Computed values

When RhPtZnGa (space group F-43m) is calculated with r2SCAN meta-GGA, the wavelength of the dip in reflectivity is 430 nm and the dip reflectance is 33 %.
When C14H18N4O4S2 (space group P-1) is calculated with r²SCAN+rVV10, the m_h* (10° from a*) is 14 m_e and the m*_h (17° off [011]) is 42 m_e.
When Y3In4 (space group R-3) is calculated with r2SCAN meta-GGA, the 15 component of the elastic stiffness tensor in Voigt notation is 4.4 GPa.
We ran r²SCAN + spin-orbit coupling on holes in NbOBr3 (space group P-421m) and found that its S (600 K, doping 1e+18 cm⁻³) is 734 μV K⁻¹, its S (600 K, doping 1e+19 cm⁻³) is 535 μV K⁻¹, its S (600 K, doping 1e+20 cm⁻³) is 337 μV K⁻¹ and its S (600 K, doping 1e+21 cm⁻³) is 143 μV K⁻¹.
We ran r2SCAN meta-GGA on Ga2 Ir3 Sr1 (space group P6/mmm) and found that its ΔH_f is -0.55 eV per atom.
We ran r2SCAN meta-GGA on Al1 Au4 Ba1 (space group C2/m) and found that its reflectivity (450 nm) is 54 %, its reflectivity (550 nm) is 57 %, its reflectivity (633 nm) is 59 % and its reflectivity (650 nm) is 60 %.
When Ag(111) (Fm-3m) on GaF3(0001) (R-3c), lattice match 2 is calculated with r²SCAN+rVV10 (remark: this method failed a lab check: work of separation), the work of interfacial separation is 0.824 J m⁻².
We ran r2SCAN meta-GGA on In1 Mg6 Sn2 (space group Immm) and found that its Re(ε) at 633 nm is -18 and its optical dielectric constant (imaginary part, 633 nm) is 31.